compound & symmetry & system & theory & calculated band gap [eV] \\
\hline
AsBa$_2$Cd$_4$P$_2$Sb & I4mm, No. 107 & keeping the Ba$_2$Ca$_4$P$_2$SbAs lattice & mTASK & 0.00 \\
rhombohedral AgSr₈N₄ & R3̄m, no. 166 & - & GGA-PBEsol & 0.00 \\
Fe$_4$(OH)$_{12}$·H$_2$O & P1, No. 1 & - & r2SCAN+U & 3.02 \\
NaLi2RuF6 & R3 & - & HSE & 2.81 \\